SrIn₂I₄(001) (space group C2/m, #12) (16.4 Å thin film) was studied in GGA-PBEsol, where its γ_surf equals 0.06 J m-2.
Cu4SiP8 (space group I41/a) was studied in HSE06 with spin–orbit coupling, where its conductivity-to-relaxation-time ratio (undoped, a direction, 900 K) equals 0.00011 ×10¹⁸ per Ω m s and its σcc/τ at zero doping and T = 900 K equals 0.00011 ×10¹⁸ per Ω m s.
Within PET-OMat-S (machine-learned potential), Mn₂FePt₉ (space group P3̄m1, #164) is found to have a C44 of 65.56 GPa, a νH of 0.328, a longitudinal wave velocity of the polycrystalline aggregate of 4.107 km s⁻¹, a speed of sound (shear waves, polycrystal) of 2.076 km s⁻¹ and an elastic-constant Debye temperature TD of 280.6 K.
Pb₈Te(001) (space group I4/mmm, #139) (7.5 Å thin film) was studied in r²SCAN (remark: doubtful), where its average DOS within approximately ±0.2 eV of the Fermi level equals 0.672 states/eV per atom.
Within rev-vdW-DF2, scheelite-type barium tungstate is found to have a calculated lowest direct bandgap of 4.69 eV.
SrLaVO₄ (space group I4mm, #107) was studied in r2SCAN+U (remark: has imaginary modes), where its largest imaginary phonon frequency equals -67 cm⁻¹, its phonon cutoff frequency equals 817 cm⁻¹ and its highest Γ-point LO phonon wavenumber equals 723 cm⁻¹.
Within r2SCAN+rVV10, ordered Ba₀.₂Ca₀.₈Te (space group C2/m, #12) is found to have a splitting of the top two valence bands of 0.00 eV.
In experiments on Sc2O3 (cubic, Ia-3), the density is 3.864 g/cm³ (298 K). Within r²SCAN, Sc2O3 (space group R-3) is found to have a density of 3.690 g/cm3, a mean NN distance of 2.065 Å, a unit cell dimension a of 5.402 Å, a lattice parameter c of 14.73 Å and a Sc-site bond length averaged over the 6 nearest neighbours of 2.137 Å.